CuLu [Cmcm] was studied in r2SCAN+rVV10, where its total magnetic moment equals 0.00 μB/formula unit. Ni$_{4}$O$_{15}$V$_{6}$ [C2/c] was studied in r2SCAN, where its magnetic moment per formula unit equals 0.00 μB. Within r2SCAN, CdMnC2O6 [R-3] is found to have a magnetic moment of 0.00 μB/formula unit. Within PBEsol, Cs$_{3}$Pt$_{2}$Se$_{4}$ [C2/c] is found to have a net magnetisation per formula unit of 0.00 μ_B. Within PBEsol, BaCaGe4 [P6/mmm] is found to have a total magnetic moment of 0.00 μB per formula unit. Within r2SCAN, Ir$_{5}$Nb$_{3}$ [Amm2] is found to have a net moment per formula unit of 0.00 μB. Within r2SCAN+U+rVV10, CaCuO$_{10}$Se$_{4}$ [P$\bar{1}$] is found to have a magnetic moment of 0.00 μB/formula unit. Ge$_{2}$LaMnNb [I$\bar{4}$m2] was studied in HSE06, where its total moment μ$_{tot}$ equals 2.95 μB per formula unit. Pt2SnS6 [P-3m1] was studied in r2SCAN+rVV10, where its net magnetic moment equals 0.00 μB per formula unit. Au$_{2}$LuSi$_{2}$ [I4/mmm] was studied in r2SCAN, where its net moment equals 0.00 μB/formula unit. Cs$_{2}$I$_{6}$NaV [P$\bar{3}$m1] was studied in LDA (remark: another spin order may be lower), where its total magnetic moment per formula unit equals 2.0 μB. Within r2SCAN, BCaCo$_{3}$Cu [P6/mmm] (remark: another spin order may be lower) is found to have a total magnetic moment of 2.79 μB per formula unit. TaMnIr2 [Pmmm] was studied in r2SCAN-L (remark: not the ground state), where its magnetic moment equals 0.00 μB per formula unit. Within TPSS, ThCr2Si2-type Co$_{2}$P$_{2}$Sr [I4/mmm] is found to have a net moment of 0.81 μB/formula unit. Within r2SCAN, KMn2As2 [I4/mmm] is found to have a net moment of 0.00 μB/formula unit. Co$_{8}$HfZr$_{3}$ [R3m] was studied in r2SCAN, where its net moment per formula unit equals 8.11 μB.